r2SCAN+rVV10 predicts that Zn3O2(CO3) (space group C2, #5) has a magnetic moment of 0.00 μB per formula unit.